formula & theory & cell volume V (36 atoms) [Å³] & volume per atom [Å³] \\
\hline
naphthalene (C$_{10}$H$_8$) & r2SCAN+D3(BJ) & 329.8 & 9.162 \\